hybrid DFT (HSE06) gives LiMnN (Pmn21) (remark: other calculations of this phase find no net moment) a total magnetic moment per formula unit of 1.00 μB.
DFT (r2SCAN) predicts that Ba2Hf3O8 (C2/m, #12) has a total magnetic moment per formula unit of 0.00 μB.
DFT (r2SCAN) gives Li6MgTe4 (P63mc) a total magnetic moment per formula unit of 0.00 μB.
r²SCAN+D4 gives NH4Br (P-43m) a total magnetic moment per formula unit of 0.00 μB.
r²SCAN+U+rVV10 gives TlMnO(OH)3 (C2, #5) a total magnetic moment per formula unit of 0.00 μB.
r²SCANh predicts that Ba2Sr4V3W3O18 (R-3) (remark: the magnetic order is undecided) has a total magnetic moment per formula unit of 0.00 μB.
r²SCAN+D4 predicts that (CH3N2S)(SCN) (P1) has a total magnetic moment per formula unit of 0.00 μB.
DFT (r2SCAN) gives In8Se (I4/mmm) a total magnetic moment per formula unit of 0.00 μB.
DFT (r2SCAN) gives Ba12PtAu6 (Im-3, #204) a total magnetic moment per formula unit of 0.00 μB.
DFT (r2SCAN) predicts that La2CuAlO6 (R-3, #148) has a total magnetic moment per formula unit of 0.00 μB.
r²SCAN+rVV10 predicts that K2NpGeS4 (P2/m, #10) has a total magnetic moment per formula unit of 0.00 μB.
r²SCAN+rVV10 predicts that Li3AgS2 (Ibam) has a total magnetic moment per formula unit of 0.00 μB.
DFT (r2SCAN) predicts that Na(NH3)H (Cc) has a total magnetic moment per formula unit of 0.00 μB.
DFT (r2SCAN) predicts that Cu3TiS4 (P-43m, #215) has a total magnetic moment per formula unit of 0.81 μB.
DFT (r2SCAN) gives La4Ir6O19 (I23) (remark: the magnetic order is undecided) a total magnetic moment per formula unit of 2.00 μB.
DFT (r2SCAN) gives Hf3Ti4Fe16Cu (P-43m, #215) a total magnetic moment per formula unit of 27.75 μB.
DFT (r2SCAN) predicts that Mn4N3 (I4/mmm, #139) has a total magnetic moment per formula unit of 0.8 μB.
DFT (r2SCAN) gives RbNiFeCl6 (P312) a total magnetic moment per formula unit of 7.00 μB.
DFT (r2SCAN) gives K2SO4 (Pnma, #62) a total magnetic moment per formula unit of 0.00 μB.
DFT (r2SCAN) gives Sc3Cu4Si2B2 (Immm) a total magnetic moment per formula unit of 0.00 μB.
DFT (r2SCAN) predicts that Rh4As2P3Te3 (R3, #146) has a total magnetic moment per formula unit of 0.00 μB.
DFT (r2SCAN) predicts that Ni7Si16As (Fm-3m) has a total magnetic moment per formula unit of 0.00 μB.
hybrid DFT (HSE06) predicts that KAs3O6 (I-4, #82) has a total magnetic moment per formula unit of 0.00 μB.
HSE06+D3 gives Li2MgCdP2 (P-4m2) a total magnetic moment per formula unit of 0.00 μB.
DFT (r2SCAN) gives BaSrAlF7 (P4/nmm) a total magnetic moment per formula unit of 0.00 μB.
DFT (r2SCAN) predicts that La2Rh4Bi3Sb (P-4m2) has a total magnetic moment per formula unit of 0.96 μB.
DFT (LDA) predicts that Fe3Al (Immm) has a total magnetic moment per formula unit of 5.35 μB.
PBEsol+U gives perovskite RbMnF3 (Pm-3m, #221) a total magnetic moment per formula unit of 0.00 μB.
DFT (r2SCAN) predicts that Cu3FeS8 (R-3, #148) has a total magnetic moment per formula unit of 0.00 μB.
r²SCAN+rVV10 predicts that pre-perovskite PbTiO3 (I4/m) has a total magnetic moment per formula unit of 0.00 μB.
DFT (r2SCAN) predicts that Li3Ni4SbO8 (C2/m, #12) has a total magnetic moment per formula unit of 0.00 μB.
r²SCAN+rVV10 predicts that Li2TlCa4InO8 (P4mm, #99) has a total magnetic moment per formula unit of 0.00 μB.